DFT results

GFN1-xTB (tight binding) run on rutile TiO2 (space group P42/mnm) finished: cell volume (Z = 2) = 55.60 Å³, volume per atom = 9.267 Å³
PET-OMat-S (machine-learned potential) run on B2Co2Gd (space group No. 139) finished: cell volume = 121.2 Å³, number of formula units Z = 2, volume per atom = 12.12 Å³
r2SCAN run on Pd2Au3Sn2 (space group C2/m) finished: cell volume = 256.2 Å³, number of formula units Z = 2, volume per atom = 18.30 Å³
r2SCAN run on Sb2Sc5Si2 (space group No. 64) finished: cell volume = 774.4 Å³, number of atoms in the cell = 36
PBE run on LiO4RbW (space group No. 82) finished: cell volume (14 atoms) = 277.1 Å³
rigid-ion Morse (force field) run on Ba2ZrSnO6 (space group P4/mmm) finished: cell volume = 144.3 Å³, number of atoms in the cell = 10
HSEsol run on Ag3Ge2Sb6Sn3 (space group No. 217) finished: cell volume = 1583 Å³, number of formula units Z = 4, volume per atom = 28.27 Å³
PBEsol run on C14 Laves phase BaMg2 finished: cell volume (Z = 4) = 388.4 Å³, volume per atom = 32.37 Å³
r²SCAN+U run on Co3AuO6 (space group P-1) finished: cell volume = 212.6 Å³, number of formula units Z = 2, volume per atom = 10.63 Å³
r2SCAN run on AgBiLi2O4 (space group No. 13) finished: cell volume (Z = 2) = 186.7 Å³
PET-MAD-S 1.6 (machine-learned potential) run on InN2Tl (space group No. 156) finished: cell volume = 132.3 Å³, number of formula units Z = 2
SevenNet-l3i5 (machine-learned potential) run on SnPbHf2O6 (space group Amm2) finished: cell volume = 291.3 Å³, number of atoms in the cell = 20
PBE+D3(BJ) run on As2GePb (space group No. 156) finished: cell volume (Z = 1) = 119.1 Å³
PBEsol run on BBaO3Rb (space group No. 12) finished: cell volume = 387.4 Å³, number of atoms in the cell = 24
r²SCAN+rVV10 run on AsBrHg3S4 (space group No. 186) finished: cell volume = 449.3 Å³, number of atoms in the cell = 18
PBEsol run on As5Ga4In3P2 (space group No. 8) finished: cell volume (Z = 2) = 675.8 Å³
r²SCAN+rVV10 run on C15H18O2 (space group P-1) finished: cell volume = 628.6 Å³, number of atoms in the cell = 70
r²SCAN+U+rVV10 run on molybdenum tribromide (space group No. 193) finished: cell volume (Z = 2) = 239.1 Å³, volume per atom = 29.89 Å³
r2SCAN run on H12La3Pd4 (space group No. 229) finished: cell volume = 430.5 Å³, number of atoms in the cell = 38, volume per atom = 11.33 Å³
PBEsol+SOC run on Cl6Na3Sc (space group No. 146) finished: cell volume (hexagonal axes, 30 atoms) = 732.1 Å³
r2SCAN run on O12Sr4Ta3V (space group No. 148) finished: cell volume (hexagonal axes, Z = 3) = 772.8 Å³
r²SCAN+D4 run on HoIO4 (space group No. 29) finished: cell volume = 329.5 Å³, number of atoms in the cell = 24, volume per atom = 13.73 Å³
MACE-MPA-0 (machine-learned potential) run on niobium phosphide (space group No. 109) finished: cell volume = 124.3 Å³, number of atoms in the cell = 8
r²SCAN+U run on MgO3V (space group No. 63) finished: cell volume = 277.8 Å³, number of atoms in the cell = 20
r²SCAN+rVV10 run on ordered AlGe0.75Si0.25Se (space group No. 6) finished: cell volume = 287.4 Å³, number of atoms in the cell = 12, volume per atom = 23.95 Å³
r2SCAN run on Cu2GePd6 (space group No. 12) finished: cell volume = 254.9 Å³, number of formula units Z = 2
PET-OMAD-S+D3(BJ) (machine-learned potential) run on ordered InTe0.5Se0.5 (space group No. 160) finished: cell volume (hexagonal axes) = 358.5 Å³, number of atoms in the cell = 12
SevenNet-0 (machine-learned potential) run on PdScZn (space group No. 63) finished: cell volume = 209.3 Å³, number of formula units Z = 4
PBE run on H6Hf2Ti3Zr (space group No. 6) finished: cell volume = 136.8 Å³, number of formula units Z = 1
SevenNet-0 (machine-learned potential) run on AlCo2Ni2 (space group No. 12) finished: cell volume (Z = 2) = 111.7 Å³
HSE06 run on CuNi3 (space group No. 69) (remark: doubtful) finished: cell volume = 183.1 Å³, number of formula units Z = 4
r2SCAN run on Cr2CuNi9 (space group No. 123) finished: cell volume = 131.0 Å³, number of formula units Z = 1